CdSnS in P3m1, ε_biax = +2.4% in the (0001) plane, all other strains zero | PBEsol+D3(BJ) | density of states within about 0.2 eV of the Fermi energy: 0.318 states/eV per atom | average vF: 6.566 10⁵ m/s
V2ZnN in R-3m, (11-20) surface, 7.1 Å film | DFT (r2SCAN) | density of states within about 0.2 eV of the Fermi energy: 0.604 states/eV per atom
Zr₄GaSi in I422 | DFT (r2SCAN) | density of states within about 0.2 eV of the Fermi energy: 0.703 states/eV per atom
Nb₆W in C2/m | optB86b-vdW | density of states within about 0.2 eV of the Fermi energy: 1.267 states/eV per atom
BaMg₂Cu₂ in I4/mmm, uniaxial strain ε = +1.5% along [001] | DFT (LDA) | density of states within about 0.2 eV of the Fermi energy: 0.554 states/eV per atom | uniaxial stress (tension positive): 0.540 GPa
Ca4Cu in Pm-3m | DFT (PBEsol) | density of states within about 0.2 eV of the Fermi energy: 0.983 states/eV per atom | Hill shear modulus: 13.11 GPa | Young's modulus (Voigt–Reuss–Hill average): 33.20 GPa | elastic constant C11: 48.19 GPa | elastic constant C12: 11.41 GPa | elastic constant C44: 10.43 GPa
AuCu3 in I4/mmm, +4.5% uniaxial strain along [001] | DFT (PBEsol) | density of states within about 0.2 eV of the Fermi energy: 0.281 states/eV per atom | average vF: 10.41 10⁵ m/s | ΔE vs. the undeformed cell: 6.555 meV atom⁻¹ | uniaxial stress (tension positive): 4.118 GPa
Ag₂ZnAsS₄ in I4̄2m, lattice parameters set to Cu₂ZnAsS₄ values | SG4 | density of states within about 0.2 eV of the Fermi energy: 0.273 states/eV per atom
Si5Ge3C2 in Cm, at 3 GPa | DFT (r2SCAN) | density of states within about 0.2 eV of the Fermi energy: 0.057 states/eV per atom
ordered Mg₀.₂₅Cd₀.₂₅Zn₀.₅ in Cmmm | DFT (PBEsol) | density of states within about 0.2 eV of the Fermi energy: 0.345 states/eV per atom | Hill shear modulus: 16.56 GPa | Young's modulus (Voigt–Reuss–Hill average): 45.53 GPa | free-carrier plasma energy averaged over all directions: 9.576 eV | orientation-averaged ρλ product: 7.349 10⁻¹⁶ Ω m² | polycrystalline Poisson's ratio ν (Hill average): 0.375
MgSc₃Pd₂, (110) film, with a thickness of about 12 Å | DFT (r2SCAN) | density of states within about 0.2 eV of the Fermi energy: 0.826 states/eV per atom
La₂Pd₄GaAl₃ in P4̄m2, uniaxial strain ε = -3.6% along [001] | MS-PBEl (remark: doubtful) | density of states within about 0.2 eV of the Fermi energy: 0.588 states/eV per atom | ΔE vs. the undeformed cell: 4.685 meV atom⁻¹